{"compound": "Zr6CN2", "space_group": "P-31m", "method": "DFT (PBEsol)", "formation energy [eV/atom]": -1.1}
{"compound": "3R-molybdenum ditelluride", "space_group": "R3m", "system": "Fe incorporated on the Mo sublattice", "method": "r2SCAN+rVV10 with HSE06 band edges", "ZPL position for hole capture by a center of charge -1 [eV]": 0.65, "reorganisation energy λ for hole capture by a centre of charge -1 [eV]": 0.06, "PL band maximum ħω_max for radiative capture of a VBM hole in charge state -1 [eV]": 0.60, "free-to-bound emission linewidth at 300 K (hole capture in charge state -1) [eV]": 0.13}